DFT results

compound  symmetry  case  method  remark  result
wurtz-stannite CdAg$_2$SiS$_4$  -  N-for-S substitution, Wyckoff site 2a, x = 0, y = 0.39, z = 0.87  hybrid DFT (HSE06)  -  trap level E$_t$ − E$_v$ (0/-1) 0.54 eV; trap depth E$_c$ − E$_t$ (0/-1) 1.66 eV
AlZn$_2$O$_2$N  Pca2$_1$  -  hybrid DFT (HSE06)  -  theoretical VBM–CBM gap 3.07 eV
MnPdS4  Imma  -  DFT (r2SCAN)  -  B$_0$ 50 GPa
In2Al4O9  P-3c1  interstitial C  DFT (r2SCAN)  -  partial atomic volume of a single added C atom 20.5 Å^3; change in total magnetic moment of the cell on adding one C atom 0.00 Bohr magnetons
Pt$_2$Mo  Immm  -3% uniaxial strain parallel to [010]  HSEsol+SOC  -  theoretical VBM–CBM gap 0.00 eV
Zn$_2$Sr$_2$As$_3$  C2/m  -  r2SCAN with spin–orbit coupling  The undoped crystal's own electrons and holes change the coefficient by 10 μV/K or more up to 10¹⁹ per cm³ at 600 K and up to 10¹⁹ at 900 K, and the second set's often at heavier doping and lower temperature too. Those values hang on the gap, and on giving electrons and holes the same relaxation time. r2SCAN usually makes a gap too narrow. HSE06 gives these bands a gap of 0.65 eV  Seebeck coefficient at zero doping and 300 K with 1/τ(E) ∝ DOS(E) -369 uV/K; Seebeck coefficient at zero doping and 600 K with 1/τ(E) ∝ DOS(E) -80 uV/K; Seebeck coefficient at zero doping and 900 K with 1/τ(E) ∝ DOS(E) 12 uV/K
Zr4InGa  P4/mcc  -  DFT (r2SCAN)  -  B$_0$ 106 GPa
Ru2GaSn  P4/mmm  119Sn Mössbauer spectrum  DFT (r2SCAN)  -  tin isomer shift referenced to SnO$_2$ or CaSnO$_3$ 1.22 mm/s; quadrupole splitting (QS) at the Sn site -0.14 mm/s; V$_{zz}$(Sn) 1.68 ×10²¹ V/m²; (V$_{xx}$ − V$_{yy}$)/V$_{zz}$ at the Sn site 0.00
IrNbAlTe$_5$  P2$_1$/m  -  r2SCAN+rVV10  -  density ρ 7.08 g cm⁻³; energy relative to competing phases 101 meV per atom; energy of cohesion 4.24 eV atom⁻¹; electronic density of states at the Fermi level N(E$_F$) 0.36 per eV per atom
potassium metathioborate  R$\bar{3}$c  holes in the valence band  r2SCAN with spin–orbit coupling  -  peak relaxation-time-normalized power factor at 300 K 5.8 ×10¹⁰ W/(m K² s); peak relaxation-time-normalized power factor at 600 K 10 ×10¹⁰ W/(m K² s); peak relaxation-time-normalized power factor at 900 K 12 ×10¹⁰ W/(m K² s)
CdMg$_3$S$_4$  P$\bar{4}$3m  -0.75% uniaxial strain parallel to [001]  DFT (r2SCAN)  -  lowest zone-centre optic mode frequency (negative when imaginary) 82.52 cm⁻¹; lattice thermal conductivity (κ$_{xx}$ + κ$_{yy}$ + κ$_{zz}$)/3 at 300 K 12.43 W m-1 K-1; lattice thermal conductivity κ$_⊥$ (normal to c) at 300 K 12.44 W m-1 K-1; lattice thermal conductivity κ$_L$ along c at 300 K 12.43 W m-1 K-1; κ$_l$,avg (300 K, no isotope scattering) 12.87 W m-1 K-1
MgNiSc  P$\bar{6}$2m  -  HSE12s  -  theoretical VBM–CBM gap 0.00 eV